Calculations on Ba2TiTaO6 (space group Fm-3m) with DFT-PBEsol yield a bulk elastic modulus of 181 GPa.
With DFT-HSE06, we obtain for Na at the Zn position next to Na at the Zn position in zinc-blende ZnS (space group F-43m) a transition level (0/2−) above Ev of 1.04 eV and a transition level (0/2−) below Ec of 2.33 eV.
With r2SCAN shifted to the HSE06 gap, we obtain for SrLuCuSe3 (space group Cmcm) a long-wavelength refractive index of 2.56, an electronic contribution to the dielectric constant of 6.55, a real refractive index (589 nm) of 2.75, a long-wavelength birefringence of 0.070, a birefringence at a wavelength of 589 nm of 0.090 and a direct absorption edge (α = 1 μm⁻¹) of 2.74 eV.
Calculations on a dilute solid solution of aluminum in fct CoPt with DFT-r2SCAN (remark: it replaces Co) yield an E_sol at the solubility limit of 0.28 eV and a solute relaxation volume of 3.2 Å³ per solute atom.
With r2SCAN+U, we obtain for Ca2ScCrO6 (space group P21/c) an elastic constant C46 of 6.1 GPa.
With r2SCAN+rVV10, we obtain for CaAu2GeS4 (space group I222) (remark: elastically unstable) a calculated density of 5.72 g/cc.
With r2SCAN + spin-orbit coupling, we obtain for HfFe4In (space group F-43m) an orbital moment μL of Hf for spins parallel to the a axis of -0.044 Bohr magnetons and an orbital moment μL of Fe for spins parallel to the a axis of 0.054 Bohr magnetons.
Calculations on ordered GaP0.5Sb0.5 (space group R3m) (ε = +2.4% along [0001], all other strain components zero) with DFT (LDA) yield a density of states within about 0.2 eV of the Fermi energy of 0.055 states/eV per atom.
With DFT-HSE06, we obtain for tetragonal Ruddlesden-Popper Sr3Hf2O7 a net spin moment of 0.00 μB/atom.
With DFT (LDA), we obtain for TiTa2Mo3 (space group Cmm2) a cell volume per atom of 15.9 Å³ per atom.
Calculations on Sr2AuAs (space group Fm-3m) with r2SCAN+rVV10 yield a Pugh's ductility index (B/G) of 1.62, a vl of 3.61 km s⁻¹, a transverse speed of sound of 2.10 km s⁻¹, an average speed of sound of 2.33 km s⁻¹, a Debye temperature of 231 K and a glass limit of κ_lat of 0.48 W/m-K.
With r2SCAN+rVV10 with HSE06 band edges, we obtain for a Ti-on-Sn antisite in ilmenite-type TiSnO3 (space group R-3) (at the allowed chemical potentials that minimize its formation energy) (remark: further charges may be stable) a formation energy in the +1 charge state with the Fermi level at the valence band maximum of 1.54 eV.
With DFT-r2SCAN, we obtain for ordered Ga1.5Al0.5O3 (space group P-1) a cell volume per atom of 10.2 Å³ per atom.
With DFT-HSE06, we obtain for ordered Cu2Si0.25Ge0.75 (space group I4mm) a calculated Eg of 0.00 eV.
With DFT-r2SCAN, we obtain for La2GaSi2 (space group C2/m) a cell volume per atom of 24.3 Å³ per atom.
With r2SCAN+rVV10, we obtain for Cs2Pd3Te4 (space group Fmmm) an effective mass of holes in the b direction of 0.52 m0, a hole effective mass along the a axis of 0.61 m0 and a c-axis hole mass mh,c of 4.0 m0.